crystal & symmetry & case & measured & method & result \\
\hline
C40 TiSi$_2$ & - & - & TiSi2 (Fddd): heat capacity 65.49 J/(mol K) (298 K) & r²SCAN & isochoric heat capacity (50 K) 4.2 J/(mol K); isochoric heat capacity (100 K) 25.5 J/(mol K); isochoric heat capacity (200 K) 54.3 J/(mol K); isochoric heat capacity (298 K) 64.5 J/(mol K); isochoric heat capacity (600 K) 72.0 J/(mol K); isochoric heat capacity (1000 K) 73.8 J/(mol K) \\
monoclinic Mn$_4$O$_7$F & C2 & - & - & r2SCAN+U & energy above hull 49 meV/atom; states at Fermi level 0.13 per eV per atom; unenhanced Sommerfeld coefficient 3.6 mJ/(mol K²); density 5.08 g/cm³ \\
LaPtSi & P213 & - & - & r²SCAN & energy above hull 0.0 meV/atom; cohesive energy 6.00 eV/atom; states at Fermi level 0.46 per eV per atom; unenhanced Sommerfeld coefficient 3.30 mJ/(mol K²); density 8.94 g/cm³; formation energy with spin-orbit coupling -1.234 eV/atom \\
orthorhombic NbSc$_3$ & Pmm2 & - & - & r²SCAN & energy above hull 122 meV/atom; cohesive energy 4.51 eV/atom; states at Fermi level 0.91 per eV per atom; unenhanced Sommerfeld coefficient 8.60 mJ/(mol K²); density 4.23 g/cm³ \\
tetragonal TiTaSi & I4/mmm & - & - & PBEsol+DMFT & electronic heat capacity coefficient γ 4.917 mJ/(mol K²) \\
orthorhombic Ni$_2$RuCo & Pmm2 & atomic ordering with Pmm2 symmetry & - & PBEsol+DMFT & electronic heat capacity coefficient γ 35.228 mJ/(mol K²) \\
monoclinic Bi$_2$Sr$_2$O$_5$ & P2$_1$/c & - & Bi2Sr2O5 (phase not stated): standard entropy 261.2 J/(mol K) (298.15 K, low-temperature heat capacity) & r²SCAN & vibrational entropy (50 K) 33.3 J/(mol K); vibrational entropy (100 K) 91.8 J/(mol K); vibrational entropy (200 K) 190.8 J/(mol K); vibrational entropy (298 K) 263.7 J/(mol K); vibrational entropy (600 K) 408.6 J/(mol K); vibrational entropy (1000 K) 520.2 J/(mol K) \\
NiPd$_2$ & - & (001) slab, approximately 12 Å thick, {110} in cubic notation & - & PBEsol+DMFT & electronic heat capacity coefficient γ 30.84 mJ/(mol K²) \\